Calculated properties

GaLa5 (#12) by DFT (r2SCAN) => hull distance 58 meV atom⁻¹, crystal binding energy relative to isolated atoms 3.94 eV/atom, DOS at the Fermi level 1.07 per eV per atom, bare Sommerfeld coefficient 15.12 mJ/(mol K²), theoretical density 6.13 g cm⁻³
AuC2CoV4 (#187) by DFT (r2SCAN) => hull distance 90 meV atom⁻¹, crystal binding energy relative to isolated atoms 5.61 eV/atom, DOS at the Fermi level 0.70 per eV per atom, bare Sommerfeld coefficient 13.28 mJ/(mol K²), theoretical density 8.61 g cm⁻³, formation energy per atom including spin-orbit coupling -0.358 eV/atom
ScRh4Al3 (P4/mmm) by DFT (r2SCAN) => hull distance 0.0 meV atom⁻¹, crystal binding energy relative to isolated atoms 5.73 eV/atom, DOS at the Fermi level 0.23 per eV per atom, bare Sommerfeld coefficient 4.32 mJ/(mol K²), theoretical density 7.98 g cm⁻³
Cu5PtZn4 (#12) by DFT (r2SCAN) => hull distance 23 meV atom⁻¹, crystal binding energy relative to isolated atoms 3.29 eV/atom, DOS at the Fermi level 0.30 per eV per atom, bare Sommerfeld coefficient 7.0 mJ/(mol K²), theoretical density 10.15 g cm⁻³, formation energy per atom including spin-orbit coupling -0.185 eV/atom
Fe4PtW (#216) by DFT (r2SCAN) => hull distance 148 meV atom⁻¹, crystal binding energy relative to isolated atoms 5.39 eV/atom, DOS at the Fermi level 0.70 per eV per atom, bare Sommerfeld coefficient 9.84 mJ/(mol K²), theoretical density 13.16 g cm⁻³, formation energy per atom including spin-orbit coupling 0.009 eV/atom
NiSe2Te (#1) by DFT (r2SCAN) => hull distance 101 meV atom⁻¹, crystal binding energy relative to isolated atoms 3.14 eV/atom, DOS at the Fermi level 0.26 per eV per atom, bare Sommerfeld coefficient 2.48 mJ/(mol K²), theoretical density 6.32 g cm⁻³, formation energy per atom including spin-orbit coupling -0.142 eV/atom
LaYBi (I4/mmm) by r²SCAN+rVV10 => hull distance 34 meV atom⁻¹, crystal binding energy relative to isolated atoms 4.54 eV/atom, DOS at the Fermi level 0.77 per eV per atom, bare Sommerfeld coefficient 5.43 mJ/(mol K²), theoretical density 7.93 g cm⁻³, formation energy per atom including spin-orbit coupling -0.811 eV/atom
Ba2Mg5Ag3 (Ibam) by DFT (r2SCAN) => hull distance 65 meV atom⁻¹, crystal binding energy relative to isolated atoms 2.26 eV/atom, DOS at the Fermi level 0.65 per eV per atom, bare Sommerfeld coefficient 15.3 mJ/(mol K²), theoretical density 4.25 g cm⁻³